Ga2Al2PN3 (P3m1) was studied in PET-MAD-S 1.6 (machine-learned potential), where its volume of the unit cell (8 atoms) equals 103.3 Å³.
Rb2NiCl5 (I4mm) was studied in PBEsol, where its cell volume (Z = 2) equals 451.7 Å³.
TiNbGe (I4/mmm) was studied in PBEsol, where its unit cell volume equals 198.6 Å³ and its number of atoms in the cell equals 12.
Within PBEsol, Ga2BiO5 (C2/c) is found to have a volume of the unit cell (32 atoms) of 381.9 Å³ and a volume per atom of 11.94 Å³.
SrTeH6 (C2/m) was studied in LDA, where its conventional cell volume equals 323.1 Å³, its number of formula units Z equals 2 and its volume per atom equals 20.19 Å³.
NiIr2Zn5 (I4/mmm) was studied in r2SCAN, where its cell volume V (Z = 2) equals 210.4 Å³.
Within r²SCAN+U, ScCr2VO6 (R3) is found to have a volume of the unit cell (hexagonal axes) of 308.1 Å³, a number of atoms in the cell of 30 and a volume per atom of 10.27 Å³.
Within GAM, ZrV4Hf (F-43m) is found to have a unit cell volume of 400.6 Å³ and a number of atoms in the cell of 24.
BaAgCuS2 (Cmme) was studied in HSE06, where its conventional cell volume equals 443.6 Å³ and its number of formula units Z equals 4.
Within PBEsol, B2Al3As4Sb (Cm) is found to have a volume of the conventional unit cell (20 atoms) of 403.5 Å³ and a volume per atom of 20.17 Å³.
Within PBEsol, RhRu7 (Fm-3m) is found to have a unit-cell volume of 428.2 Å³ and a number of formula units Z of 4.
RhPt4Al5 (P4/mmm) was studied in LAK, where its conventional cell volume (Z = 1) equals 144.2 Å³.
Co4NiAl3 (Cmmm) was studied in EAM (force field), where its volume of the conventional unit cell (Z = 2) equals 179.7 Å³.
AuCuSn8 (C222) was studied in MACE-MPA-0 (machine-learned potential), where its cell volume equals 508.5 Å³ and its number of formula units Z equals 2.
Within r2SCAN, V3WAl2C2 (P3m1) is found to have a volume of the conventional unit cell (Z = 1) of 97.56 Å³.
Ba2HgO3 (R-3m) was studied in r2SCAN, where its unit cell volume (hexagonal axes) equals 409.0 Å³ and its number of formula units Z equals 3.
In4AlNSb4 (R3m) was studied in r2SCAN, where its volume of the unit cell (hexagonal axes) equals 894.8 Å³ and its number of formula units Z equals 3.
NaY2Al7C7 (P-3m1) was studied in r2SCAN, where its cell volume (Z = 2) equals 435.2 Å³.
orthorhombic thallium monoiodide was studied in LDA, where its cell volume equals 283.1 Å³, its number of formula units Z equals 4 and its volume per atom equals 35.39 Å³.
Sc4SeS3 (Cmmm) was studied in r2SCAN, where its unit-cell volume equals 293.8 Å³, its number of formula units Z equals 2 and its volume per atom equals 18.36 Å³.
hexagonal close-packed elemental lithium was studied in PET-OMat-S (machine-learned potential), where its unit cell volume (2 atoms) equals 40.22 Å³.
Pt2CuAl (Pmmm) was studied in TM, where its cell volume V (4 atoms) equals 54.28 Å³.
CsAg2Cl3 (Immm) was studied in SevenNet-l3i5 (machine-learned potential), where its volume of the unit cell equals 353.2 Å³ and its number of formula units Z equals 2.
Within MACE-MPA-0 (machine-learned potential), lanthanum orthoniobate (Pmc21) is found to have a unit cell volume (Z = 2) of 171.3 Å³ and a volume per atom of 14.27 Å³.